Simulation summary

When α-quartz BeF2 [P3121] is calculated with DFT (r2SCAN), the energy above the ground-state hull is 0.0 meV atom⁻¹, the cohesive energy is 5.36 eV atom⁻¹ and the mass per unit volume is 2.40 g/cc. Measurements on BeF2 (amorphous, glass) find a density of 1.99 g/cm³. Measurements on BeF2 (cristobalite) find a cohesive energy of 4.94 eV per atom.

We ran r2SCAN with HSE06 band edges on the S_F defect in MgAu₂F₈ [P2₁/c] (site 4e at 0.43 0.7 0.28, in the growth that favours it most) and found that its formation energy for E_F in the middle of the band gap is 5.26 eV.

We ran HISS on PdCu₇ [Fm-3m] (remark: without LO-TO splitting) and found that its top zone-centre optical mode is 252 cm-1.

We ran DFT (r2SCAN) on FeCo₃ [Immm] and found that its g(E_F) is 0.71 per eV per atom.

When CaZnAgIn [F-43m] (on the lattice of CaAuAgIn) is calculated with optB86b-vdW, the electronic DOS in a window of about ±0.2 eV centered on the Fermi energy is 0.346 states/eV per atom and the mean Fermi speed is 8.731 10⁵ m/s.

When MgLaCu₂ [P6₃/mmc] is calculated with DFT (r2SCAN) (remark: doubtful: it includes the strain energy of another functional's geometry), the E_form is -0.1 eV atom⁻¹.

When CsOsO₄ [I4₁/a] is calculated with DFT (r2SCAN), the Os-projected spin moment magnitude from a calculation with spin-orbit coupling is 0.29 Bohr magnetons.

We ran DFT (r2SCAN) on La₂NiRuB₂N₂ [P-4m2] and found that its average QTAIM charge of La is 1.75 e, its average QTAIM charge of Ni is -0.16 e, its average QTAIM charge of Ru is -0.43 e, its average QTAIM charge of B is 0.55 e and its average QTAIM charge of N is -2.00 e.

When K3SbS3 [P213] is calculated with r2SCAN+rVV10, the square root of the per-axis mean-square displacement (MSD) of K at 298 K is 0.156 Å, the square root of the per-axis mean-square displacement (MSD) of Sb at 298 K is 0.137 Å and the square root of the per-axis mean-square displacement (MSD) of S at 298 K is 0.145 Å.

We ran optPBE-vdW on Y₅Sn₃(100) surface [I4/mcm] (11.9 Å film) (remark: doubtful: it includes the strain energy of another functional's geometry) and found that its surface formation energy is 1.2 J/m².

When RbIn₂SnBr₅ [Cmc2₁] is calculated with r2SCAN+rVV10, the mean atoms-in-molecules (AIM) basin volume for Rb is 28.8 Å³, the mean atoms-in-molecules (AIM) basin volume for In is 32.8 Å³, the mean atoms-in-molecules (AIM) basin volume for Sn is 23.8 Å³ and the mean atoms-in-molecules (AIM) basin volume for Br is 41.0 Å³.

We ran r2SCAN+rVV10 on La₂RhTe [R-3m] and found that its elastic modulus c11 is 101 GPa, its elastic modulus c12 is 43.8 GPa, its elastic modulus c13 is 49.1 GPa, its elastic modulus c33 is 105 GPa, its elastic modulus c44 is 29.1 GPa and its elastic modulus c14 is 8.8 GPa.

When BaTi₅Tc₄ [P4/nmm] is calculated with a learned potential, on a structure that the potential relaxed and DFT didn't, the volume after relaxation with a machine-learning interatomic potential instead of DFT is 20.57 Å^3/atom, the MLFF formation energy E_form of the MLFF-optimised structure without DFT re-optimisation is -0.237 eV atom⁻¹ and the ML-potential decomposition energy (negative if stable, structure relaxed by the potential and not by DFT) is 138 meV atom⁻¹.

When ZnCoO3 [C2/c] is calculated with r2SCAN+U, the elastic modulus c44 is 102 GPa, the elastic modulus c55 is 43.2 GPa, the elastic modulus c66 is 24.4 GPa, the elastic modulus c15 is 10.2 GPa, the elastic modulus c25 is 19.9 GPa and the elastic modulus c35 is -20.2 GPa.

We ran r2SCAN+rVV10 on Y₄Rh₃PtBiTe₃ [R3m] and found that its net magnetic moment μ is 0.0 μ_B/atom.

When Sc₄AgInAl₂ [R-3m] is calculated with DFT (r2SCAN), the N_3d(E_F) of Sc in states/(eV·Sc atom) is 1.15, the N_4d(E_F) of Ag in states/(eV·Ag atom) is 0.20, the N_5s(E_F) of In in states/(eV·In atom) is 0.009, the N_5p(E_F) of In in states/(eV·In atom) is 0.29 and the N_3p(E_F) of Al in states/(eV·Al atom) is 0.22.

When interstitial Y in YSc3O6 [Ia-3] is calculated with r2SCAN with HSE06 band edges, the triple donor level (+3/+2) below E_c is 1.27 eV, the double donor level (+2/+1) above E_v is 4.28 eV, the double donor level (+2/+1) below E_c is 1.13 eV, the donor level (+1/0) above E_v is 4.92 eV and the donor level (+1/0) below E_c is 0.49 eV.

We ran AM05 on Ba₃CaAg₄Se₂Te₂F₄ [I4mm] (+2.4% biaxial strain in the (001) plane) and found that its computed direct band gap is 1.012 eV.

We ran DFT (r2SCAN) on Pd6Cu5In [Cmmm] and found that its 5p-projected electron count per In site in the occupied bands is 2.1 and its occupied In 5p band centre relative to E_F is -3.97 eV.

We ran DFT (r2SCAN) on SrMg2Zn [Cmcm] and found that its bulk modulus K is 31 GPa.

We ran r2SCAN+rVV10 on Tl2Pb(SeO4)2 [R-3m] and found that its electron effective mass m_n* (density of states) is 1.1 m0, its conduction-band effective DOS at 300 K is 2.8e+19 per cm³, its E_CB2 − E_CB1 is 0.10 eV, its m_h is 2.8 m0, its valence band DOS mass is 8.6 m0 and its effective DOS N_v (T = 300 K) is 6.3e+20 per cm³.

When Fe₅N [P2/m] is calculated with DFT (r2SCAN), the net magnetic moment μ is 2.3 μ_B/atom.

When the junction between AlAs and AlAs₀.₆₈₇₅Sb₀.₃₁₂₅ (substrate: AlAs(001)) is calculated with HSE06 + SOC, the conduction band offset ΔE_c (positive if lower in the first layer) is -0.0407 eV, the valence band offset ΔE_v (positive if lower in the second layer) is -0.629 eV, the computed E_g(first layer) is 1.99 eV and the computed E_g(second layer) is 1.32 eV.

We ran DFT (r2SCAN) on Mg₂Ag₃Ga₂ [Immm] and found that its N_4d(E_F) of Ag in states/(eV·Ag atom) is 0.042, its N_4s(E_F) of Ga in states/(eV·Ga atom) is 0.067 and its N_4p(E_F) of Ga in states/(eV·Ga atom) is 0.45.

We ran DFT (r2SCAN) on LaRhSi₂ [Pnma] and found that its lightness (L*) is 74, its color coordinate a* is 0.00, its CIELAB b* is 2 and its C* is 2.

We ran DFT (r2SCAN) on Au₂PdSn₄ [R-3m] and found that its E_form is -0.2 eV atom⁻¹.

We ran DFT (r2SCAN) on InAu2Bi [Pm] (remark: doubtful: it relaxed to a cell whose proportions differ from the given one's by over 8%) and found that its atomic volume is 23 Å^3/atom.

When YHfB₄ [P6/mmm] is calculated with DFT (r2SCAN), the NN B–B separation is 1.85 Å, the Hf–B nearest-neighbor distance is 2.52 Å and the Y–B nearest-neighbor distance is 2.71 Å.

When Ra₂SrF₆ [Immm] is calculated with hybrid DFT (HSE06), the computed E_gap is 8.0 eV.

When Y₂W₃O₁₂ (yttrium tungstate) [P-1] (temperature: 300) is calculated with Boltzmann equation in PBEsol, the average phonon thermal conductivity at 300 K from Boltzmann transport with the PBEsol functional is 1.28 W/mK, the smallest principal value of the PBEsol BTE lattice thermal conductivity tensor at 300 K is 1.11 W/mK, the PBEsol-BTE phonon thermal conductivity anisotropy factor (maximum/minimum) at T = 300 K is 1.25, the mean frequency-normalised phonon broadening at 300 K from Boltzmann transport with the PBEsol functional is 3.92 % and the coherence fraction κ_C/κ_L at 300 K (PBEsol, BTE) is 39.60 %.

We ran HSE06 + SOC on holes in La₂Ag₂O₂SeS [P4mm] and found that its thermoelectric power at 600 K and a carrier density of 1e+18 cm⁻³ is 601 μV K⁻¹, its thermoelectric power at 600 K and a carrier density of 1e+19 cm⁻³ is 405 μV K⁻¹, its thermoelectric power at 600 K and a carrier density of 1e+20 cm⁻³ is 226 μV K⁻¹ and its thermoelectric power at 600 K and a carrier density of 1e+21 cm⁻³ is 92 μV K⁻¹.

We ran r2SCAN+rVV10 on Hg₂GeSiAs₄ [I-4] and found that its elastic modulus c11 is 98.9 GPa, its elastic modulus c12 is 51.0 GPa, its elastic modulus c13 is 54.1 GPa, its elastic modulus c33 is 88.5 GPa, its elastic modulus c44 is 44.2 GPa and its elastic modulus c66 is 43.1 GPa.